## K₂NaThF₈ in Pmmm
r²SCAN shifted to the HSE06 gap results
refractive index at long wavelengths: 1.46
electronic permittivity: 2.12
refractive index at 589 nm: 1.47
birefringence at long wavelengths: 0.119
birefringence at 589 nm: 0.138
Abbe number: 47

## CrFe₃S₄ in P-43m
MACE-MPA-0 (machine-learned potential) results
energy of formation: -0.4 eV per atom

## NaSrPt₆B₂ in P6/mmm
r²SCAN results
plasma frequency: 5.33 eV
rms Fermi velocity: 7.99 ×10⁵ m/s
resistivity times mean free path: 14.8 ×10⁻¹⁶ Ω m²
lowest plasma frequency: 4.37 eV
highest plasma frequency: 6.86 eV
resistivity times mean free path along best axis: 9.40 ×10⁻¹⁶ Ω m²

## La₂CoMnO₆ in P2₁/c
r²SCAN+U results
field gradient Vzz (La): -10.2 ×10²¹ V/m²
field gradient's asymmetry (La): 0.27
quadrupole coupling size (La): 50.6 MHz
highest NQR line (La): 10.8 MHz
field gradient Vzz (Co): 10.5 ×10²¹ V/m²
field gradient's asymmetry (Co): 0.13